First-principles data

In2GeF6 (C2/m, #12), in the unit cell of In2TiF6 by PBEsol -> lowest photon energy hν with α ≥ 10 μm⁻¹ 2.866 eV, reflectivity at 589 nm 13.54 %, index of refraction n for 589 nm light 2.164, imaginary refractive index (589 nm) 0.000, index of refraction n for 193 nm light 1.495, imaginary refractive index (193 nm) 0.756
ScInN2 (P-421m, #113), 2/2 superlattice by PBEsol -> lowest photon energy hν with α ≥ 10 μm⁻¹ 2.796 eV, reflectivity at 589 nm 23.94 %, index of refraction n for 589 nm light 2.907, imaginary refractive index (589 nm) 0.147, index of refraction n for 193 nm light 1.851, imaginary refractive index (193 nm) 2.233
HgCd7S6Se2 (P3m1, #156) by PBEsol -> lowest photon energy hν with α ≥ 10 μm⁻¹ 2.368 eV, reflectivity at 589 nm 23.06 %, index of refraction n for 589 nm light 2.791, imaginary refractive index (589 nm) 0.373, index of refraction n for 193 nm light 2.205, imaginary refractive index (193 nm) 1.790
Be2TeO (Cmmm, #65) by SOGGA11-X -> lowest photon energy hν with α ≥ 10 μm⁻¹ 5.550 eV, reflectivity at 589 nm 15.56 %, index of refraction n for 589 nm light 2.303, imaginary refractive index (589 nm) 0.000, index of refraction n for 193 nm light 3.272, imaginary refractive index (193 nm) 0.628